First-principles data

## monoclinic ZrMo3C2N2 (010) (#12), t_film = 4.4 Å
PET-OMat-S (machine-learned potential) results
surface energy: 2.36 J/m2

## Fm-3m Ir(110) on R-3m YOF(0001), fit 2
r2SCAN+rVV10 with HSE06 band edges results
remark: this method failed a lab check: a barrier's change between two metals on one substrate
electron barrier: 3.28 eV
hole barrier: 3.38 eV

## rhombohedral SrPd2Al (#166)
r²SCAN results
formation energy: -0.77 eV/atom

## tetragonal FeAl2B2 (#127)
r²SCAN results
field gradient Vzz (Fe): 9.62 ×10²¹ V/m²
field gradient's asymmetry (Fe): 0.00
field gradient Vzz (Al): 1.16 ×10²¹ V/m²
field gradient's asymmetry (Al): 0.77
quadrupole coupling size (Al): 4.12 MHz
highest NQR line (Al): 1.13 MHz

## orthorhombic CuMnIrS4 (#74)
HSE06 results
computed gap of one spin: 1.64 eV

## trigonal HfTaNb (#156)
PET-OMat-S (machine-learned potential) results
lowest optical phonon at the zone centre (negative if imaginary): 95.97 cm⁻¹

## ZnAl2S4 (110) with a KI (110) overlayer, coincidence cell 2
r2SCAN+rVV10 results
work of separation: 0.314 J/m²
shortest distance across: 2.75 Å
interface dipole: -0.954 eV

## monoclinic ordered Mg0.75Cd0.25O (#12)
DD-r2SCANH results
computed band gap: 5.26 eV

## tetragonal Pt4Cu (#87)
r²SCAN results
shear modulus: 62.7 GPa
Young's modulus: 174 GPa
Poisson ratio: 0.38
density: 19.2 g/cm³
hydrostatic bulk modulus: 250 GPa
universal anisotropy index: 0.86

## tetragonal Sr2Ca3Bi2O2 (#115)
PBEsol results
remark: doubtful
static dielectric constant: 41.5

## orthorhombic TiIrZn2 (#59)
r²SCAN results
remark: metallic, and in good metals electrons carry most of the heat
bulk over shear modulus: 2.48
longitudinal sound speed: 4.88 km/s
transverse sound speed: 2.50 km/s
mean sound speed: 2.80 km/s
Debye temperature: 344 K
minimum lattice thermal conductivity: 0.94 W/(m K)

## orthorhombic YSc2Ag2 (#63)
r²SCAN results
plasma frequency: 3.38 eV
rms Fermi velocity: 3.12 ×10⁵ m/s
resistivity times mean free path: 14.8 ×10⁻¹⁶ Ω m²
lowest plasma frequency: 2.60 eV
highest plasma frequency: 3.86 eV
resistivity times mean free path along best axis: 12.5 ×10⁻¹⁶ Ω m²